{"formula": "As₅Ga₆N₂Sb", "sg": "Cm, No. 8", "xc": "B1WC", "calculated VBM–CBM gap [eV]": 0.68}
{"formula": "Ge₂LuMn", "sg": "Cmmm, No. 65", "xc": "DFT (r2SCAN)", "mean atomic volume [Å^3/atom]": 17.9}
{"formula": "BaGa₂Ge₂Sr₂", "sg": "Immm, No. 71", "xc": "DFT (r2SCAN)", "450 nm reflectance [%]": 44, "550 nm reflectance [%]": 43, "633 nm reflectance [%]": 40, "650 nm reflectance [%]": 41}
{"formula": "zinc telluride", "case": "hydrogen interstitial migration, -1 charge state", "xc": "RPA+ on HSE06's orbitals", "remark": "this method missed its lab check", "migration barrier in all three dimensions [eV]": 1.02}
{"formula": "Ba2HfS4", "sg": "I4/mmm", "xc": "HSE06 with spin–orbit coupling", "thermopower S (undoped, T = 900 K) [μV K⁻¹]": -658}
{"formula": "Cr2O5", "sg": "Pmmn", "xc": "r2SCAN+U+rVV10", "highest lattice vibrational frequency [cm^-1]": 1118, "highest zone-center longitudinal optical phonon frequency [cm^-1]": 1117, "phonon band center [cm^-1]": 441, "Debye temperature θD from the average phonon frequency [K]": 846, "maximum phonon gap width Δω_max [cm^-1]": 161, "zero-point vibrational energy [meV per atom]": 82.0}
{"formula": "La2PdAl", "sg": "P4/mmm", "xc": "DFT (r2SCAN)", "imaginary part of the dielectric constant due to interband transitions at 0.5 eV": 51, "imaginary part of the dielectric constant due to interband transitions at 0.75 eV": 43, "imaginary part of the dielectric constant due to interband transitions at 1 eV": 30, "imaginary part of the dielectric constant due to interband transitions at 1.25 eV": 21, "imaginary part of the dielectric constant due to interband transitions at 1.5 eV": 33, "imaginary part of the dielectric constant due to interband transitions at 2 eV": 22}
{"formula": "BaGa₄O₇", "sg": "C2/c, No. 15", "xc": "DFT (r2SCAN)", "energy above hull (E_hull) [meV per atom]": 23, "cohesive energy [eV atom⁻¹]": 5.07, "density ρ [g cm⁻³]": 4.87}